Rb$_{2}$SnBrCl$_{3}$I$_{2}$ (space group No. 42) | SevenNet-0 (machine-learned potential) | volume: 38.0 Å³ per atom
MgOs$_{3}$B$_{4}$ (space group No. 63) | DFT (r2SCAN) | principal EFG component V$_{zz}$ at the Mg site: 1.00 ×10²¹ V/m² | EFG asymmetry (Mg): 0.25 | unsigned quadrupole coupling constant (QCC) of Mg: 4.82 MHz | highest nuclear quadrupole resonance frequency of magnesium: 1.43 MHz
SrFe$_{2}$AsP (space group No. 107) | DFT (r2SCAN) | product of resistivity and electron mean free path along the least favourable axis: 116 ×10⁻¹⁶ Ω m²
Cd$_{2}$ZnSe$_{3}$ (space group No. 44), lithium substitutional on zinc, in the growth limit that most favours this defect | r2SCAN+rVV10 with HSE06 band edges (remark: further charges may be stable) | formation energy (E$_{F}$ = E$_{g}$/2): 0.27 eV
HfSn$_{2}$SSe$_{5}$ (space group No. 156), ε_[1$\bar{1}$00] = -1.5%, uniaxial | vdW-DF | orientationally averaged effective hole mass (harmonic average): 0.518 mₑ
Ta$_{3}$VNi$_{2}$ (space group No. 42) | DFT (PBEsol) | average DOS within approximately ±0.2 eV of the Fermi level: 1.056 states/eV per atom
PdPt3Si4 (space group Pm) | DFT (r2SCAN) | abs. cross section per particle volume (small sphere in water, 400–700 nm): 11 μm²/μm³ | abs. cross section per particle volume (small sphere in water, 700–1350 nm): 8.7 μm²/μm³
fcc Rh(111)/tetragonal MnIr(101) stack | r2SCAN+rVV10 | separation work: 5.19 J m-2 | shortest interatomic distance across the interface: 2.66 Å | work function of Rh minus that of MnIr: 0.246 eV